Calculated properties

SnGe5 in Imm2, No. 44, +1.5% biaxial strain in the (010) plane by PET-MAD-S 1.6 (machine-learned potential) => lowest zone-center optical phonon frequency (negative if imaginary) 66.17 cm⁻¹